Simulation summary

1. La6SbSe2S3 (C2/m): r²SCAN+rVV10 plasma frequency 2.97 eV, rms Fermi velocity 4.51 ×10⁵ m/s, resistivity times mean free path 26.8 ×10⁻¹⁶ Ω m², lowest plasma frequency 2.52 eV, highest plasma frequency 3.27 eV, resistivity times mean free path along best axis 23.4 ×10⁻¹⁶ Ω m²
2. Ir3PdGe4 (Pm): DFT-r2SCAN electrons per atom (filled shells, Ge 4p) 2.7, band centre from the Fermi level (filled shells, Ge 4p) -4.09 eV
3. KRhTe2 (P-3m1): rev-vdW-DF2 elastic constant C13 24.80 GPa, elastic constant C33 57.29 GPa, elastic constant C44 22.94 GPa, Poisson's ratio (Hill average) 0.257, longitudinal speed of sound in a polycrystal 3.638 km/s, transverse speed of sound in a polycrystal 2.079 km/s
4. Ta2Nb2CN (P3m1), -2% biaxial strain in the (11-20) plane: AM05 volume 13.1 Å³ per atom
5. Ba2Pd4Zn3Ga (P-4m2): DFT-r2SCAN states at the Fermi level 0.47 per eV per atom
6. Ti6Pb2O (P-3m1): DFT-r2SCAN volume 16.6 Å³ per atom
7. tetragonal BaWO4: MPB, on r²SCAN with the gap of HSE06 least pitch of two waveguides at 633 nm 1334 nm
8. Ba2AgAs (Fm-3m): r²SCAN+rVV10 volume 31.6 Å³ per atom
9. Bi10Mo3O24 (C2), point defect Sn_Bi, site 4c at 0.24 0.48 0.81: r²SCAN with HSE06 band edges zero phonon line (electron capture at charge 0) 2.16 eV, relaxation energy (electron capture at charge 0) 1.11 eV, mean phonon energy (electron capture at charge 0) 46 meV, lower bound on the Huang Rhys factor (electron capture at charge 0) 24.3, classical barrier to nonradiative capture (electron capture at charge 0) 0.25 eV, emission peak if radiative (electron capture at charge 0) 1.06 eV
10. Sr2Pt4AgIn3 (P-4m2): DFT-r2SCAN field gradient Vzz (Sr) 3.72 ×10²¹ V/m², field gradient's asymmetry (Sr) 0.35, quadrupole coupling size (Sr) 27.4 MHz, highest NQR line (Sr) 4.53 MHz, field gradient's asymmetry (Ag) 0.00
11. Na4IrO4 (C2/m): DFT-HSE06 volume 14.4 Å³ per atom
12. (100) CoNi2Au3Sn6 surface (C2/m), 12.7 Å film: DFT-r2SCAN mean distance to the nearest neighbour 2.600 Å, distance between the film's outermost nuclei 11.76 Å, shortest distance between two atoms 2.519 Å